Calculated properties

Cu<sub>4</sub>BrCl<sub>5</sub> in No. 59 by r2SCAN+U => nearest neighbours (Cu–Cl) 2.24 Å, nearest neighbours (Cu–Br) 2.40 Å
VSbO<sub>2</sub> in No. 12 by r2SCAN+U => nearest neighbours (V–O) 2.05 Å, nearest neighbours (Sb–O) 2.25 Å
La<sub>2</sub>MnPt<sub>7</sub>P<sub>3</sub> in No. 119 by r2SCAN => nearest neighbours (Pt–P) 2.36 Å, nearest neighbours (Mn–Pt) 2.81 Å, nearest neighbours (Pt–Pt) 2.81 Å, nearest neighbours (La–P) 3.10 Å
Cs3TeO4Cl in P-43m by r2SCAN+rVV10 => nearest neighbours (Te–O) 1.83 Å, nearest neighbours (Cs–Cl) 3.21 Å
Pt<sub>3</sub>P<sub>2</sub>S<sub>8</sub> in No. 164 by r2SCAN+rVV10 => nearest neighbours (P–S) 1.90 Å, nearest neighbours (Pt–S) 2.33 Å
La<sub>2</sub>Au<sub>6</sub>Ga<sub>3</sub> in No. 167 by r2SCAN => nearest neighbours (Au–Ga) 2.58 Å, nearest neighbours (La–Au) 3.23 Å
La<sub>4</sub>Ga<sub>2</sub>Si<sub>5</sub> in No. 10 by r2SCAN => nearest neighbours (Si–Si) 2.40 Å, nearest neighbours (Ga–Ga) 2.43 Å, nearest neighbours (La–Si) 3.12 Å
CoTi<sub>5</sub>N<sub>6</sub> in No. 12 by r2SCAN => nearest neighbours (Ti–N) 2.08 Å, nearest neighbours (Co–N) 2.14 Å
Mg<sub>3</sub>In<sub>4</sub> in No. 65 by r2SCAN => nearest neighbours (In–In) 3.07 Å, nearest neighbours (Mg–In) 3.12 Å
Ca<sub>2</sub>AgPuO<sub>6</sub> in No. 12 by r2SCAN+U => nearest neighbours (Pu–O) 1.95 Å, nearest neighbours (Ag–O) 2.26 Å, nearest neighbours (Ca–O) 2.29 Å
Mn<sub>3</sub>Ir in No. 123 by r2SCAN => nearest neighbours (Mn–Ir) 2.68 Å, nearest neighbours (Mn–Mn) 2.68 Å
BaMgPF in No. 129 by r2SCAN => nearest neighbours (Mg–P) 2.60 Å, nearest neighbours (Ba–F) 2.64 Å